{"compound": "BaAgScSe3", "space_group": "Cmcm", "method": "r2SCAN+rVV10", "vibrational Helmholtz energy A_vib at 50 K [meV atom⁻¹]": 22, "vibrational Helmholtz energy A_vib at 100 K [meV atom⁻¹]": 16, "vibrational Helmholtz energy A_vib at 200 K [meV atom⁻¹]": -10, "vibrational Helmholtz energy A_vib at 298 K [meV atom⁻¹]": -47, "vibrational Helmholtz energy A_vib at 600 K [meV atom⁻¹]": -205, "vibrational Helmholtz energy A_vib at 1000 K [meV atom⁻¹]": -474}
{"compound": "Sr3Cu2Fe2O5S2", "space_group": "I4/mmm", "method": "r2SCAN", "vibrational Helmholtz energy A_vib at 50 K [meV atom⁻¹]": 45, "vibrational Helmholtz energy A_vib at 100 K [meV atom⁻¹]": 42, "vibrational Helmholtz energy A_vib at 200 K [meV atom⁻¹]": 27, "vibrational Helmholtz energy A_vib at 298 K [meV atom⁻¹]": 2, "vibrational Helmholtz energy A_vib at 600 K [meV atom⁻¹]": -113, "vibrational Helmholtz energy A_vib at 1000 K [meV atom⁻¹]": -323}
{"compound": "Th3P4-type La₃Se₄", "method": "r2SCAN+rVV10", "vibrational Helmholtz energy A_vib at 50 K [meV atom⁻¹]": 20, "vibrational Helmholtz energy A_vib at 100 K [meV atom⁻¹]": 14, "vibrational Helmholtz energy A_vib at 200 K [meV atom⁻¹]": -12, "vibrational Helmholtz energy A_vib at 298 K [meV atom⁻¹]": -50, "vibrational Helmholtz energy A_vib at 600 K [meV atom⁻¹]": -211, "vibrational Helmholtz energy A_vib at 1000 K [meV atom⁻¹]": -485}
{"compound": "BiZrO4", "space_group": "P-1", "method": "r2SCAN", "vibrational Helmholtz energy A_vib at 50 K [meV atom⁻¹]": 60, "vibrational Helmholtz energy A_vib at 100 K [meV atom⁻¹]": 58, "vibrational Helmholtz energy A_vib at 200 K [meV atom⁻¹]": 47, "vibrational Helmholtz energy A_vib at 298 K [meV atom⁻¹]": 28, "vibrational Helmholtz energy A_vib at 600 K [meV atom⁻¹]": -66, "vibrational Helmholtz energy A_vib at 1000 K [meV atom⁻¹]": -248}
{"compound": "NASICON-type TlTi₂(PO₄)₃", "method": "r2SCAN", "vibrational Helmholtz energy A_vib at 50 K [meV atom⁻¹]": 88, "vibrational Helmholtz energy A_vib at 100 K [meV atom⁻¹]": 86, "vibrational Helmholtz energy A_vib at 200 K [meV atom⁻¹]": 77, "vibrational Helmholtz energy A_vib at 298 K [meV atom⁻¹]": 62, "vibrational Helmholtz energy A_vib at 600 K [meV atom⁻¹]": -18, "vibrational Helmholtz energy A_vib at 1000 K [meV atom⁻¹]": -174}
{"compound": "BiAlS3", "space_group": "P21/c", "method": "r2SCAN+rVV10", "vibrational Helmholtz energy A_vib at 50 K [meV atom⁻¹]": 40, "vibrational Helmholtz energy A_vib at 100 K [meV atom⁻¹]": 36, "vibrational Helmholtz energy A_vib at 200 K [meV atom⁻¹]": 19, "vibrational Helmholtz energy A_vib at 298 K [meV atom⁻¹]": -7, "vibrational Helmholtz energy A_vib at 600 K [meV atom⁻¹]": -130, "vibrational Helmholtz energy A_vib at 1000 K [meV atom⁻¹]": -352}
{"compound": "Li₃UO₄", "space_group": "I4/mmm", "method": "r2SCAN+U", "vibrational Helmholtz energy A_vib at 50 K [meV atom⁻¹]": 58, "vibrational Helmholtz energy A_vib at 100 K [meV atom⁻¹]": 57, "vibrational Helmholtz energy A_vib at 200 K [meV atom⁻¹]": 47, "vibrational Helmholtz energy A_vib at 298 K [meV atom⁻¹]": 30, "vibrational Helmholtz energy A_vib at 600 K [meV atom⁻¹]": -63, "vibrational Helmholtz energy A_vib at 1000 K [meV atom⁻¹]": -241}
{"compound": "PtAg₃", "space_group": "Pm-3m", "method": "r2SCAN", "vibrational Helmholtz energy A_vib at 50 K [meV atom⁻¹]": 20, "vibrational Helmholtz energy A_vib at 100 K [meV atom⁻¹]": 14, "vibrational Helmholtz energy A_vib at 200 K [meV atom⁻¹]": -12, "vibrational Helmholtz energy A_vib at 298 K [meV atom⁻¹]": -50, "vibrational Helmholtz energy A_vib at 600 K [meV atom⁻¹]": -210, "vibrational Helmholtz energy A_vib at 1000 K [meV atom⁻¹]": -483}
{"compound": "ScRhSi", "space_group": "Pnma", "method": "r2SCAN", "vibrational Helmholtz energy A_vib at 50 K [meV atom⁻¹]": 42, "vibrational Helmholtz energy A_vib at 100 K [meV atom⁻¹]": 40, "vibrational Helmholtz energy A_vib at 200 K [meV atom⁻¹]": 27, "vibrational Helmholtz energy A_vib at 298 K [meV atom⁻¹]": 4, "vibrational Helmholtz energy A_vib at 600 K [meV atom⁻¹]": -106, "vibrational Helmholtz energy A_vib at 1000 K [meV atom⁻¹]": -312}
{"compound": "sanguite (KCuCl3)", "space_group": "P21/c", "method": "r2SCAN", "vibrational Helmholtz energy A_vib at 50 K [meV atom⁻¹]": 26, "vibrational Helmholtz energy A_vib at 100 K [meV atom⁻¹]": 21, "vibrational Helmholtz energy A_vib at 200 K [meV atom⁻¹]": -2, "vibrational Helmholtz energy A_vib at 298 K [meV atom⁻¹]": -37, "vibrational Helmholtz energy A_vib at 600 K [meV atom⁻¹]": -186, "vibrational Helmholtz energy A_vib at 1000 K [meV atom⁻¹]": -443}
{"compound": "niobium phosphide (NbP)", "space_group": "I4₁md", "method": "r2SCAN", "vibrational Helmholtz energy A_vib at 50 K [meV atom⁻¹]": 51, "vibrational Helmholtz energy A_vib at 100 K [meV atom⁻¹]": 50, "vibrational Helmholtz energy A_vib at 200 K [meV atom⁻¹]": 40, "vibrational Helmholtz energy A_vib at 298 K [meV atom⁻¹]": 22, "vibrational Helmholtz energy A_vib at 600 K [meV atom⁻¹]": -73, "vibrational Helmholtz energy A_vib at 1000 K [meV atom⁻¹]": -256}
{"compound": "SrBiO₂Br", "space_group": "Cmcm", "method": "r2SCAN", "vibrational Helmholtz energy A_vib at 50 K [meV atom⁻¹]": 40, "vibrational Helmholtz energy A_vib at 100 K [meV atom⁻¹]": 36, "vibrational Helmholtz energy A_vib at 200 K [meV atom⁻¹]": 16, "vibrational Helmholtz energy A_vib at 298 K [meV atom⁻¹]": -13, "vibrational Helmholtz energy A_vib at 600 K [meV atom⁻¹]": -142, "vibrational Helmholtz energy A_vib at 1000 K [meV atom⁻¹]": -372}
{"compound": "LiSr₂CoN₂", "space_group": "P4₂/mnm", "method": "r2SCAN", "vibrational Helmholtz energy A_vib at 50 K [meV atom⁻¹]": 50, "vibrational Helmholtz energy A_vib at 100 K [meV atom⁻¹]": 48, "vibrational Helmholtz energy A_vib at 200 K [meV atom⁻¹]": 34, "vibrational Helmholtz energy A_vib at 298 K [meV atom⁻¹]": 12, "vibrational Helmholtz energy A_vib at 600 K [meV atom⁻¹]": -95, "vibrational Helmholtz energy A_vib at 1000 K [meV atom⁻¹]": -295}
{"compound": "K₆CoS₄", "space_group": "P6₃mc", "method": "r2SCAN+rVV10", "vibrational Helmholtz energy A_vib at 50 K [meV atom⁻¹]": 27, "vibrational Helmholtz energy A_vib at 100 K [meV atom⁻¹]": 22, "vibrational Helmholtz energy A_vib at 200 K [meV atom⁻¹]": 1, "vibrational Helmholtz energy A_vib at 298 K [meV atom⁻¹]": -31, "vibrational Helmholtz energy A_vib at 600 K [meV atom⁻¹]": -175, "vibrational Helmholtz energy A_vib at 1000 K [meV atom⁻¹]": -424}
{"compound": "Sn₂Sb₂Se₅", "space_group": "P-3m1", "method": "r2SCAN+rVV10", "vibrational Helmholtz energy A_vib at 50 K [meV atom⁻¹]": 17, "vibrational Helmholtz energy A_vib at 100 K [meV atom⁻¹]": 9, "vibrational Helmholtz energy A_vib at 200 K [meV atom⁻¹]": -21, "vibrational Helmholtz energy A_vib at 298 K [meV atom⁻¹]": -63, "vibrational Helmholtz energy A_vib at 600 K [meV atom⁻¹]": -237, "vibrational Helmholtz energy A_vib at 1000 K [meV atom⁻¹]": -528}
{"compound": "SrLaAuTe₃", "space_group": "Pnma", "method": "r2SCAN+rVV10", "vibrational Helmholtz energy A_vib at 50 K [meV atom⁻¹]": 15, "vibrational Helmholtz energy A_vib at 100 K [meV atom⁻¹]": 5, "vibrational Helmholtz energy A_vib at 200 K [meV atom⁻¹]": -28, "vibrational Helmholtz energy A_vib at 298 K [meV atom⁻¹]": -73, "vibrational Helmholtz energy A_vib at 600 K [meV atom⁻¹]": -257, "vibrational Helmholtz energy A_vib at 1000 K [meV atom⁻¹]": -561}
{"compound": "LaRuGe", "space_group": "P4/nmm", "method": "r2SCAN", "vibrational Helmholtz energy A_vib at 50 K [meV atom⁻¹]": 26, "vibrational Helmholtz energy A_vib at 100 K [meV atom⁻¹]": 21, "vibrational Helmholtz energy A_vib at 200 K [meV atom⁻¹]": -1, "vibrational Helmholtz energy A_vib at 298 K [meV atom⁻¹]": -34, "vibrational Helmholtz energy A_vib at 600 K [meV atom⁻¹]": -179, "vibrational Helmholtz energy A_vib at 1000 K [meV atom⁻¹]": -432}
{"compound": "β-lead dioxide", "method": "r2SCAN", "vibrational Helmholtz energy A_vib at 50 K [meV atom⁻¹]": 55, "vibrational Helmholtz energy A_vib at 100 K [meV atom⁻¹]": 52, "vibrational Helmholtz energy A_vib at 200 K [meV atom⁻¹]": 39, "vibrational Helmholtz energy A_vib at 298 K [meV atom⁻¹]": 17, "vibrational Helmholtz energy A_vib at 600 K [meV atom⁻¹]": -88, "vibrational Helmholtz energy A_vib at 1000 K [meV atom⁻¹]": -283}
{"compound": "Gd3ScO6", "space_group": "R-3", "method": "r2SCAN", "vibrational Helmholtz energy A_vib at 50 K [meV atom⁻¹]": 57, "vibrational Helmholtz energy A_vib at 100 K [meV atom⁻¹]": 55, "vibrational Helmholtz energy A_vib at 200 K [meV atom⁻¹]": 45, "vibrational Helmholtz energy A_vib at 298 K [meV atom⁻¹]": 27, "vibrational Helmholtz energy A_vib at 600 K [meV atom⁻¹]": -67, "vibrational Helmholtz energy A_vib at 1000 K [meV atom⁻¹]": -248}
{"compound": "CdGeO3 perovskite", "space_group": "Pnma", "method": "r2SCAN", "vibrational Helmholtz energy A_vib at 50 K [meV atom⁻¹]": 64, "vibrational Helmholtz energy A_vib at 100 K [meV atom⁻¹]": 63, "vibrational Helmholtz energy A_vib at 200 K [meV atom⁻¹]": 54, "vibrational Helmholtz energy A_vib at 298 K [meV atom⁻¹]": 37, "vibrational Helmholtz energy A_vib at 600 K [meV atom⁻¹]": -50, "vibrational Helmholtz energy A_vib at 1000 K [meV atom⁻¹]": -222}
{"compound": "chalcopyrite MgSnP₂", "method": "r2SCAN", "vibrational Helmholtz energy A_vib at 50 K [meV atom⁻¹]": 43, "vibrational Helmholtz energy A_vib at 100 K [meV atom⁻¹]": 40, "vibrational Helmholtz energy A_vib at 200 K [meV atom⁻¹]": 25, "vibrational Helmholtz energy A_vib at 298 K [meV atom⁻¹]": 1, "vibrational Helmholtz energy A_vib at 600 K [meV atom⁻¹]": -114, "vibrational Helmholtz energy A_vib at 1000 K [meV atom⁻¹]": -325}
{"compound": "Hf2Ge", "space_group": "I4/mcm", "method": "r2SCAN", "vibrational Helmholtz energy A_vib at 50 K [meV atom⁻¹]": 27, "vibrational Helmholtz energy A_vib at 100 K [meV atom⁻¹]": 23, "vibrational Helmholtz energy A_vib at 200 K [meV atom⁻¹]": 3, "vibrational Helmholtz energy A_vib at 298 K [meV atom⁻¹]": -29, "vibrational Helmholtz energy A_vib at 600 K [meV atom⁻¹]": -170, "vibrational Helmholtz energy A_vib at 1000 K [meV atom⁻¹]": -416}
{"compound": "YScGe₂O₇", "space_group": "C2", "method": "r2SCAN", "vibrational Helmholtz energy A_vib at 50 K [meV atom⁻¹]": 72, "vibrational Helmholtz energy A_vib at 100 K [meV atom⁻¹]": 71, "vibrational Helmholtz energy A_vib at 200 K [meV atom⁻¹]": 62, "vibrational Helmholtz energy A_vib at 298 K [meV atom⁻¹]": 46, "vibrational Helmholtz energy A_vib at 600 K [meV atom⁻¹]": -37, "vibrational Helmholtz energy A_vib at 1000 K [meV atom⁻¹]": -203}
{"compound": "Ti7TaN8", "space_group": "Fm-3m", "method": "r2SCAN", "vibrational Helmholtz energy A_vib at 50 K [meV atom⁻¹]": 70, "vibrational Helmholtz energy A_vib at 100 K [meV atom⁻¹]": 69, "vibrational Helmholtz energy A_vib at 200 K [meV atom⁻¹]": 63, "vibrational Helmholtz energy A_vib at 298 K [meV atom⁻¹]": 49, "vibrational Helmholtz energy A_vib at 600 K [meV atom⁻¹]": -29, "vibrational Helmholtz energy A_vib at 1000 K [meV atom⁻¹]": -186}
{"compound": "AgAl3As2Te2", "space_group": "P-4m2", "method": "r2SCAN+rVV10", "vibrational Helmholtz energy A_vib at 50 K [meV atom⁻¹]": 34, "vibrational Helmholtz energy A_vib at 100 K [meV atom⁻¹]": 29, "vibrational Helmholtz energy A_vib at 298 K [meV atom⁻¹]": -23, "vibrational Helmholtz energy A_vib at 600 K [meV atom⁻¹]": -160, "vibrational Helmholtz energy A_vib at 1000 K [meV atom⁻¹]": -400}
{"compound": "potassium tetrafluoroindate (KInF₄)", "space_group": "Pnma", "method": "r2SCAN", "vibrational Helmholtz energy A_vib at 50 K [meV atom⁻¹]": 42, "vibrational Helmholtz energy A_vib at 100 K [meV atom⁻¹]": 38, "vibrational Helmholtz energy A_vib at 200 K [meV atom⁻¹]": 22, "vibrational Helmholtz energy A_vib at 298 K [meV atom⁻¹]": -5, "vibrational Helmholtz energy A_vib at 600 K [meV atom⁻¹]": -126, "vibrational Helmholtz energy A_vib at 1000 K [meV atom⁻¹]": -346}
{"compound": "spinel MgRh2O4", "space_group": "Fd-3m", "method": "r2SCAN", "vibrational Helmholtz energy A_vib at 50 K [meV atom⁻¹]": 74, "vibrational Helmholtz energy A_vib at 100 K [meV atom⁻¹]": 73, "vibrational Helmholtz energy A_vib at 200 K [meV atom⁻¹]": 67, "vibrational Helmholtz energy A_vib at 298 K [meV atom⁻¹]": 55, "vibrational Helmholtz energy A_vib at 600 K [meV atom⁻¹]": -17, "vibrational Helmholtz energy A_vib at 1000 K [meV atom⁻¹]": -168}
{"compound": "Sr2Cu2HfS5", "space_group": "C2/m", "method": "r2SCAN", "vibrational Helmholtz energy A_vib at 50 K [meV atom⁻¹]": 32, "vibrational Helmholtz energy A_vib at 100 K [meV atom⁻¹]": 28, "vibrational Helmholtz energy A_vib at 200 K [meV atom⁻¹]": 9, "vibrational Helmholtz energy A_vib at 298 K [meV atom⁻¹]": -21, "vibrational Helmholtz energy A_vib at 600 K [meV atom⁻¹]": -156, "vibrational Helmholtz energy A_vib at 1000 K [meV atom⁻¹]": -394}
{"compound": "LaAsTe", "space_group": "Pnma", "method": "r2SCAN+rVV10", "vibrational Helmholtz energy A_vib at 50 K [meV atom⁻¹]": 21, "vibrational Helmholtz energy A_vib at 100 K [meV atom⁻¹]": 15, "vibrational Helmholtz energy A_vib at 200 K [meV atom⁻¹]": -10, "vibrational Helmholtz energy A_vib at 298 K [meV atom⁻¹]": -47, "vibrational Helmholtz energy A_vib at 600 K [meV atom⁻¹]": -205, "vibrational Helmholtz energy A_vib at 1000 K [meV atom⁻¹]": -474}
{"compound": "MgCd3Te4", "space_group": "I-42m", "method": "r2SCAN+rVV10", "vibrational Helmholtz energy A_vib at 50 K [meV atom⁻¹]": 20, "vibrational Helmholtz energy A_vib at 100 K [meV atom⁻¹]": 12, "vibrational Helmholtz energy A_vib at 200 K [meV atom⁻¹]": -18, "vibrational Helmholtz energy A_vib at 298 K [meV atom⁻¹]": -60, "vibrational Helmholtz energy A_vib at 600 K [meV atom⁻¹]": -231, "vibrational Helmholtz energy A_vib at 1000 K [meV atom⁻¹]": -517}
{"compound": "TlI-type thallium bromide", "method": "r2SCAN+rVV10", "vibrational Helmholtz energy A_vib at 50 K [meV atom⁻¹]": 7, "vibrational Helmholtz energy A_vib at 100 K [meV atom⁻¹]": -6, "vibrational Helmholtz energy A_vib at 200 K [meV atom⁻¹]": -49, "vibrational Helmholtz energy A_vib at 298 K [meV atom⁻¹]": -105, "vibrational Helmholtz energy A_vib at 600 K [meV atom⁻¹]": -320, "vibrational Helmholtz energy A_vib at 1000 K [meV atom⁻¹]": -666}
{"compound": "La₂Te₄SeS", "space_group": "Amm2", "method": "r2SCAN+rVV10", "vibrational Helmholtz energy A_vib at 50 K [meV atom⁻¹]": 21, "vibrational Helmholtz energy A_vib at 100 K [meV atom⁻¹]": 14, "vibrational Helmholtz energy A_vib at 200 K [meV atom⁻¹]": -12, "vibrational Helmholtz energy A_vib at 298 K [meV atom⁻¹]": -50, "vibrational Helmholtz energy A_vib at 600 K [meV atom⁻¹]": -211, "vibrational Helmholtz energy A_vib at 1000 K [meV atom⁻¹]": -485}